First-principles data

SrNbNO2 in I4cm by GGA-PBEsol -> volume of the unit cell 261.6 Å³, number of formula units Z 4
VHf3Si4 in Pmmm, No. 47 by GGA-PBEsol -> cell volume 127.6 Å³, number of formula units Z 1, volume per atom 15.96 Å³
Ti6GeSi2 in P-62m by DFT-LDA -> unit cell volume (Z = 1) 135.8 Å³
NpBiO4 in P4/mmm, No. 123 by r²SCAN -> volume of the unit cell (Z = 1) 79.92 Å³, volume per atom 13.32 Å³
V3Pb5O13 in P-1, No. 2 by r2SCAN+U -> unit cell volume (Z = 2) 653.5 Å³
MoW2S9 in Cmmm, No. 65 by TPSS -> volume of the unit cell 672.1 Å³, number of atoms in the cell 24, volume per atom 28.01 Å³
NiRh2Zr in P4/mmm, No. 123 by HSE -> unit cell volume 57.19 Å³, number of atoms in the cell 4, volume per atom 14.30 Å³
SnNiCaN2 in P4/nmm, No. 129 by r²SCAN -> cell volume V (10 atoms) 170.2 Å³
ZnPb3SSe3 in Amm2, No. 38 by GGA-PBEsol -> unit cell volume 428.1 Å³, number of atoms in the cell 16
ZnTi6Mg2 in I4/mmm, No. 139 by r2SCAN+rVV10 -> cell volume 318.2 Å³, number of atoms in the cell 18
MgCd5S6 in C222 by HSE -> unit cell volume (24 atoms) 600.8 Å³
Zn2VGe in P4/mmm, No. 123 by r²SCAN (remark: doubtful) -> cell volume V 57.41 Å³, number of formula units Z 1, volume per atom 14.35 Å³
InTi2C MAX phase by HSE -> volume of the conventional unit cell (Z = 2) 118.6 Å³
MnGe2 in I4/mcm, No. 140 by GGA-PBEsol -> cell volume V 170.5 Å³, number of formula units Z 4
Cd4Mg2YLiTe8 in P-3m1, No. 164 by r2SCAN+rVV10 -> unit-cell volume (Z = 1) 526.7 Å³
VYSi2 in Pmc2_1, No. 26 by GGA-PBE -> unit cell volume (Z = 2) 139.5 Å³